DFT results

Ca5Co2Sc2O12 (No. 5) by r2SCAN+U and HSE06 (remark: signs depend on the cell's orientation) => piezoelectric matrix element d14 (strain-charge form) 0.6 pC/N, piezoelectric matrix element d16 (strain-charge form) -1.5 pC/N, piezoelectric matrix element d21 (strain-charge form) 0.2 pC/N, piezoelectric matrix element d22 (strain-charge form) 0.2 pC/N, piezoelectric matrix element d23 (strain-charge form) 0.3 pC/N, piezoelectric matrix element d25 (strain-charge form) -0.5 pC/N